Computed values

At the r2SCAN+U level, BaFe2(P2O7)2 in P-1 shows an elastic constant C45 of -0.5 GPa, an elastic constant C46 of 0.2 GPa and an elastic constant C56 of -2.2 GPa.